First-principles data

| formula | space group | functional | result |
|---|---|---|---|
| In₃Al₃As₂Sb₄ | P3m1 | MS0 | unit cell volume (12 atoms) 360.7 Å³ |
| barium manganese fluoride (BaMnF₄) | Cmc2₁ | DFT (LDA) | unit cell volume 351.6 Å³; number of atoms in the cell 24 |